First-principles data

Formula & Symmetry & Case & Theory & Remark & Highest-frequency Γ mode without LO–TO splitting [cm^-1] \\
\hline
Pd2Ni & I4/mmm, tetragonal & under uniaxial strain of +3% in the [001] direction, other dimensions fixed & DFT-r2SCAN & without LO-TO splitting & 221 \\
AgHgPS4 & Pc & - & DFT-r2SCAN & without LO-TO splitting & 539 \\